DFT results

crystal  symmetry  case  theory  remark  result
cubic CdZn3Te4  P-43m, No. 215  carriers: electrons  full matrix elements in PBEsol, on HSE06's bands  -  mobility of electrons from a full-matrix-element calculation 1200 cm²/(V s)
rhombohedral Sc4RhPd2In  R-3m, No. 166  -  r2SCAN  -  abs. cross section per particle volume (small sphere in water, 400–700 nm) 23 μm²/μm³; abs. cross section per particle volume (small sphere in water, 700–1350 nm) 7.8 μm²/μm³
triclinic C20H25NO5  P1, No. 1  -  r²SCAN+rVV10  -  conduction-band effective mass at 3° from the c axis 2.5 m0; conduction-band effective mass at 6° to the b direction 18 m0; effective electron mass at 4° to the a* axis 34 m0
monoclinic GeSi2As3  C2/m, No. 12  -  r²SCAN+rVV10  -  mean Ge Bader volume 19.1 Å3; mean Si Bader volume 15.6 Å3; mean As Bader volume 29.6 Å3
triclinic Mg7NiSi4O16  P-1, No. 2  -  r²SCAN+U  -  phonon free energy at 50 K 86 meV/atom; phonon free energy at 100 K 86 meV/atom; phonon free energy at 200 K 81 meV/atom; phonon free energy at 298 K 70 meV/atom; phonon free energy at 600 K 4 meV/atom; phonon free energy at 1000 K -136 meV/atom
triclinic C16H18N2  P-1, No. 2  -  r²SCAN+rVV10  -  m_h* at 3° from [11−1] 0.50 m0; m_h* at 13° from [1−11] 6.7 m0; m_h* at 13° from [1−1−1] 20 m0
O1-nickel dioxide  P-3m1, No. 164  -1.6% uniaxial strain along [1-100]  rVV10  doubtful: it relaxed to a cell whose proportions differ from the given one's by over 8%; without LO-TO splitting  highest-frequency Γ mode without LO–TO splitting 619 cm^-1
Ga2Te5  C2/m  -  a calculation of effective masses (r²SCAN on HSE06+D3's structure, without spin-orbit coupling)  -  conduction-band density of states effective mass 1.42 m0; hole density-of-states effective mass 0.84 m0; average hole effective mass 0.33 m0; minimum interband spacing to the next-higher band over near-edge electron states 0.27 eV; electron effective mass in the lightest direction 0.32 m0; maximum directional electron effective mass 3.34 m0
Hf2ZrN4  Cmcm  N 1s core level, reference: TiN, in space group 225  r2SCAN  -  core-level binding energy referenced to the VBM 395.21 eV; BE shift -1.96 eV; ΔBE (initial-state contribution) -2.36 eV; BE shift due to core-hole screening 0.40 eV
double perovskite Ba2ZnMoO6  -  Ba vacancy (V(Ba)), in the growth that favours it most  r²SCAN with HSE06 band edges  further charges may be stable  defect formation energy at mid-gap 2.93 eV
cubic V6IrGa  Pm-3, No. 200  -  r2SCAN  -  B_0 219 GPa
orthorhombic La3LuCo4Sn2  Amm2, No. 38  at 4.5 GPa  PET-OMat-S (machine-learned potential)  -  volume 20.3 Å^3/atom